| crystal | space group | functional | remark | result |
|---|---|---|---|---|
| triclinic FeVO₄ | P-1 | r²SCAN+U | - | magnetic moment per formula unit 0.00 μB |
| Cu₅FeSc₂Ga₄O₁₃ | P-6m2 | r²SCAN+U | - | magnetic moment 0.00 μB/formula unit |
| MoBAs | Pmma | r²SCAN | - | total spin moment per formula unit 0.00 μB |
| CaEu3Sn8 | P-3m1 | PBEsol | another spin order may be lower | net magnetic moment 20.95 μB/formula unit |